Calculated properties

r²SCAN+rVV10 run on Ti5Sb3 (titanium antimonide) (P63/mcm, No. 193) finished: unit cell volume (16 atoms) = 300.6 Å³, volume per atom = 18.79 Å³
MACE-MPA-0 (machine-learned potential) run on GaSiP (R3m) finished: conventional cell volume (hexagonal axes) = 372.3 Å³, number of atoms in the cell = 18
r²SCAN+SOC run on PbHg2SSe2 (P3m1, No. 156) finished: cell volume (Z = 2) = 373.7 Å³
r²SCAN+rVV10 run on Pt-Co compound PtCo2 (Cmcm, No. 63) finished: unit cell volume = 148.5 Å³, number of formula units Z = 4
r²SCAN+rVV10 run on In4Sb3P (P-43m) finished: volume of the unit cell = 257.4 Å³, number of atoms in the cell = 8
DFT (r2SCAN) run on CaHfP2O8 (Pnma, No. 62) finished: unit cell volume (48 atoms) = 606.2 Å³
r²SCAN+rVV10 run on CdSn2F6·6H2O (P-1) finished: unit cell volume = 297.5 Å³, number of atoms in the cell = 27
DFT (r2SCAN) run on NaBe2F5 (sodium beryllium fluoride) (C2/c, No. 15) finished: unit cell volume = 295.4 Å³, number of atoms in the cell = 32, volume per atom = 9.230 Å³
PET-OMat-S (machine-learned potential) run on RuSn2 (I4/mcm) finished: unit cell volume = 241.0 Å³, number of atoms in the cell = 12
DFT (PBE) run on BAlP2 (P-4m2) finished: unit cell volume (4 atoms) = 64.06 Å³
PBE+SOC run on C (Fd-3m, No. 227) finished: unit-cell volume (8 atoms) = 46.45 Å³
r²SCAN+rVV10 run on Ac2GeCl2 (P-3m1, No. 164) finished: cell volume = 157.1 Å³, number of formula units Z = 1